Compound & Symmetry & Method & Work of adhesion to MgO(001) (r2SCAN) [J/m2] & Wetting ratio on MgO(001) (r2SCAN) \\
\hline
MnFeAl$_4$ & No. 123 & r2SCAN meta-GGA & 1.66 & 0.55 \\